DFT results

According to r²SCAN, Fe$_{5}$B$_{2}$P (I4/mcm) has a vibrational entropy at 50 K of 4.8 J/(mol K), a vibrational entropy at 100 K of 32.0 J/(mol K), a vibrational entropy at 200 K of 101.6 J/(mol K), a vibrational entropy at 298 K of 160.8 J/(mol K), a vibrational entropy at 600 K of 284.8 J/(mol K) and a vibrational entropy at 1000 K of 383.2 J/(mol K).
At the r²SCAN level, Sr$_{3}$AgSbO$_{6}$ (R$\bar{3}$c) shows a vibrational entropy at 50 K of 29 J/(mol K), a vibrational entropy at 100 K of 89 J/(mol K), a vibrational entropy at 200 K of 199 J/(mol K), a vibrational entropy at 298 K of 285 J/(mol K), a vibrational entropy at 600 K of 459 J/(mol K) and a vibrational entropy at 1000 K of 595 J/(mol K).
At the r²SCAN+rVV10 level, PdS$_{2}$O$_{6}$F$_{2}$ (palladium(II) fluorosulfate) (P$\bar{3}$) shows a vibrational entropy at 50 K of 26 J/(mol K), a vibrational entropy at 100 K of 74 J/(mol K), a vibrational entropy at 200 K of 156 J/(mol K), a vibrational entropy at 298 K of 221 J/(mol K), a vibrational entropy at 600 K of 367 J/(mol K) and a vibrational entropy at 1000 K of 495 J/(mol K).
At the r²SCAN level, CaNbO$_{4}$ (P$\bar{1}$) shows a vibrational entropy at 50 K of 6.6 J/(mol K), a vibrational entropy at 100 K of 27.0 J/(mol K), a vibrational entropy at 200 K of 73.8 J/(mol K), a vibrational entropy at 298 K of 114.6 J/(mol K), a vibrational entropy at 600 K of 202.8 J/(mol K) and a vibrational entropy at 1000 K of 275.4 J/(mol K).
At the r²SCAN level, Cu2MgSiS4 (Pmn21) shows a vibrational entropy at 50 K of 21.6 J/(mol K), a vibrational entropy at 100 K of 67.2 J/(mol K), a vibrational entropy at 200 K of 152.8 J/(mol K), a vibrational entropy at 298 K of 217.6 J/(mol K), a vibrational entropy at 600 K of 347.2 J/(mol K) and a vibrational entropy at 1000 K of 446.4 J/(mol K).
According to r²SCAN+U, SrV4O10 (P-1) has a vibrational entropy at 50 K of 15 J/(mol K), a vibrational entropy at 100 K of 63 J/(mol K), a vibrational entropy at 200 K of 174 J/(mol K), a vibrational entropy at 298 K of 272 J/(mol K), a vibrational entropy at 600 K of 489 J/(mol K) and a vibrational entropy at 1000 K of 669 J/(mol K).
At the r²SCAN level, Cu4PtO5 (P2/m) shows a vibrational entropy at 50 K of 14 J/(mol K), a vibrational entropy at 100 K of 54 J/(mol K), a vibrational entropy at 200 K of 136 J/(mol K), a vibrational entropy at 298 K of 207 J/(mol K), a vibrational entropy at 600 K of 359 J/(mol K) and a vibrational entropy at 1000 K of 481 J/(mol K).
According to r²SCAN+U, Mn$_{2}$Ti$_{3}$O$_{8}$ (C2/m) has a vibrational entropy at 100 K of 52 J/(mol K), a vibrational entropy at 200 K of 150 J/(mol K), a vibrational entropy at 298 K of 238 J/(mol K), a vibrational entropy at 600 K of 432 J/(mol K) and a vibrational entropy at 1000 K of 589 J/(mol K).
At the r²SCAN+rVV10 level, Ho$_{2}$Se$_{3}$ (holmium(III) selenide) (Fddd) shows a vibrational entropy at 50 K of 27.0 J/(mol K), a vibrational entropy at 100 K of 77.5 J/(mol K), a vibrational entropy at 200 K of 151.0 J/(mol K), a vibrational entropy at 298 K of 198.0 J/(mol K), a vibrational entropy at 600 K of 283.5 J/(mol K) and a vibrational entropy at 1000 K of 347.0 J/(mol K).
At the r²SCAN level, TlBa$_{2}$NbO$_{6}$ (I4/m) shows a vibrational entropy at 50 K of 30 J/(mol K), a vibrational entropy at 100 K of 91 J/(mol K), a vibrational entropy at 200 K of 196 J/(mol K), a vibrational entropy at 298 K of 275 J/(mol K), a vibrational entropy at 600 K of 433 J/(mol K) and a vibrational entropy at 1000 K of 557 J/(mol K).
At the r²SCAN+U level, MgNiSnO$_{4}$ (Imma) shows a vibrational entropy at 50 K of 4.9 J/(mol K), a vibrational entropy at 100 K of 22.4 J/(mol K), a vibrational entropy at 200 K of 71.4 J/(mol K), a vibrational entropy at 298 K of 118.3 J/(mol K), a vibrational entropy at 600 K of 222.6 J/(mol K) and a vibrational entropy at 1000 K of 307.3 J/(mol K).
At the r²SCAN+rVV10 level, Ba$_{3}$AlS$_{4}$Cl (Pnma) shows a vibrational entropy at 50 K of 45.0 J/(mol K), a vibrational entropy at 100 K of 124.2 J/(mol K), a vibrational entropy at 200 K of 242.1 J/(mol K), a vibrational entropy at 298 K of 321.3 J/(mol K), a vibrational entropy at 600 K of 471.6 J/(mol K) and a vibrational entropy at 1000 K of 584.1 J/(mol K).
At the r²SCAN level, Zr$_{5}$C$_{4}$N (R$\bar{3}$m) shows a vibrational entropy at 50 K of 5 J/(mol K), a vibrational entropy at 100 K of 32 J/(mol K), a vibrational entropy at 200 K of 105 J/(mol K), a vibrational entropy at 298 K of 173 J/(mol K), a vibrational entropy at 600 K of 322 J/(mol K) and a vibrational entropy at 1000 K of 444 J/(mol K).
According to r²SCAN+U+rVV10, MnCr$_{2}$O$_{8}$ (P$\bar{3}$) has a vibrational entropy at 50 K of 13 J/(mol K), a vibrational entropy at 100 K of 47 J/(mol K), a vibrational entropy at 200 K of 125 J/(mol K), a vibrational entropy at 298 K of 194 J/(mol K), a vibrational entropy at 600 K of 348 J/(mol K) and a vibrational entropy at 1000 K of 477 J/(mol K).
At the r²SCAN level, Sr$_{3}$(BO$_{3}$)P (P6$_{3}$/mmc) shows a vibrational entropy at 50 K of 17.6 J/(mol K), a vibrational entropy at 100 K of 62.4 J/(mol K), a vibrational entropy at 200 K of 142.4 J/(mol K), a vibrational entropy at 298 K of 200.8 J/(mol K), a vibrational entropy at 600 K of 319.2 J/(mol K) and a vibrational entropy at 1000 K of 415.2 J/(mol K).
At the r²SCAN level, NdBi$_{2}$O$_{4}$I (P4/mmm) shows a vibrational entropy at 50 K of 33.6 J/(mol K), a vibrational entropy at 100 K of 87.2 J/(mol K), a vibrational entropy at 200 K of 174.4 J/(mol K), a vibrational entropy at 298 K of 240.0 J/(mol K), a vibrational entropy at 600 K of 368.8 J/(mol K) and a vibrational entropy at 1000 K of 468.0 J/(mol K).
According to r²SCAN+U, CoMnSc$_{2}$O$_{6}$ (P2$_{1}$/c) has a vibrational entropy at 50 K of 6 J/(mol K), a vibrational entropy at 100 K of 31 J/(mol K), a vibrational entropy at 200 K of 102 J/(mol K), a vibrational entropy at 298 K of 168 J/(mol K), a vibrational entropy at 600 K of 317 J/(mol K) and a vibrational entropy at 1000 K of 438 J/(mol K).
According to r²SCAN, LaTa(PO$_{4}$)$_{2}$(SO$_{4}$) (Cc) has a vibrational entropy at 50 K of 36 J/(mol K), a vibrational entropy at 100 K of 100 J/(mol K), a vibrational entropy at 200 K of 221 J/(mol K), a vibrational entropy at 298 K of 320 J/(mol K), a vibrational entropy at 600 K of 546 J/(mol K) and a vibrational entropy at 1000 K of 743 J/(mol K).
According to r²SCAN, Nd$_{4}$Si$_{2}$O$_{7}$Se$_{3}$ (I4$_{1}$/amd) has a vibrational entropy at 50 K of 38 J/(mol K), a vibrational entropy at 100 K of 125 J/(mol K), a vibrational entropy at 200 K of 277 J/(mol K), a vibrational entropy at 298 K of 392 J/(mol K), a vibrational entropy at 600 K of 632 J/(mol K) and a vibrational entropy at 1000 K of 826 J/(mol K).
According to r²SCAN, matlockite-type barium hydride chloride (BaHCl) has a vibrational entropy at 50 K of 12.6 J/(mol K), a vibrational entropy at 100 K of 35.4 J/(mol K), a vibrational entropy at 200 K of 66.6 J/(mol K), a vibrational entropy at 298 K of 87.9 J/(mol K), a vibrational entropy at 600 K of 132.0 J/(mol K) and a vibrational entropy at 1000 K of 168.0 J/(mol K).
At the r²SCAN+rVV10 level, Ca$_{3}$AsP (P2$_{1}$/c) shows a vibrational entropy at 50 K of 13.5 J/(mol K), a vibrational entropy at 100 K of 50.5 J/(mol K), a vibrational entropy at 200 K of 116.0 J/(mol K), a vibrational entropy at 298 K of 161.0 J/(mol K), a vibrational entropy at 600 K of 245.5 J/(mol K) and a vibrational entropy at 1000 K of 308.5 J/(mol K).
At the r²SCAN level, MgRh2IrO6 (R3) shows a vibrational entropy at 50 K of 6 J/(mol K), a vibrational entropy at 100 K of 29 J/(mol K), a vibrational entropy at 200 K of 94 J/(mol K), a vibrational entropy at 298 K of 157 J/(mol K), a vibrational entropy at 600 K of 303 J/(mol K) and a vibrational entropy at 1000 K of 424 J/(mol K).
According to r²SCAN, Hf2Zn (I4/mmm) has a vibrational entropy at 50 K of 15.6 J/(mol K), a vibrational entropy at 100 K of 47.1 J/(mol K), a vibrational entropy at 200 K of 92.1 J/(mol K), a vibrational entropy at 298 K of 120.6 J/(mol K), a vibrational entropy at 600 K of 171.9 J/(mol K) and a vibrational entropy at 1000 K of 210.0 J/(mol K).
At the r²SCAN level, InAl$_{3}$P$_{4}$ (P$\bar{4}$3m) shows a vibrational entropy at 50 K of 13.6 J/(mol K), a vibrational entropy at 100 K of 48.0 J/(mol K), a vibrational entropy at 200 K of 122.4 J/(mol K), a vibrational entropy at 298 K of 184.8 J/(mol K), a vibrational entropy at 600 K of 311.2 J/(mol K) and a vibrational entropy at 1000 K of 410.4 J/(mol K).